First-principles data

Within HSE, an oxygen-on-nitrogen antisite (O_{N}) in sinoite (disilicon dinitride oxide) (remark: some electrons of O_N(-3) may be the host's own; shallow levels aren't counted) is found to have a lower limit of the stable charge-state range of -3 e.
The complex formed by an arsenic substitutional on silicon and a phosphorus substitutional on silicon (As_{Si}–P_{Si}) in zinc-blende SiGe (chemically ordered alloy) was studied in HSE (remark: As_Si–P_Si(+1) can rearrange into a lower defect; As_Si–P_Si can rearrange into a lower defect; shallow levels aren't counted), where its lower limit of the stable charge-state range equals 1 e.
A vacant boron site (Va_{B}) in c-boron nitride was studied in HSE (remark: v_B(-3) may not be converged; shallow levels aren't counted), where its lower limit of the stable charge-state range equals -3 e.
The complex formed by a selenium substitutional on arsenic and a vacant arsenic site (Se_{As}–Va_{As}) in zinc-blende gallium(III) arsenide (#216) was studied in HSE (remark: Se_As–v_As(-2) can rearrange into a lower defect; Se_As–v_As can rearrange into a lower defect; shallow levels aren't counted), where its lower limit of the stable charge-state range equals -2 e.
Within HSE, the complex formed by a gallium substitutional on zirconium and a magnesium substitutional on zirconium (Ga_{Zr}–Mg_{Zr}) in monoclinic zirconium oxide (#14) (remark: shallow levels aren't counted) is found to have a lower limit of the stable charge-state range of -3 e.
The complex formed by a phosphorus substitutional on silicon and a vacant silicon site (P_{Si}–Va_{Si}) in 4H-silicon carbide (#186) was studied in HSE (remark: P_Si–v_Si can rearrange into a lower defect; shallow levels aren't counted), where its lower limit of the stable charge-state range equals -3 e.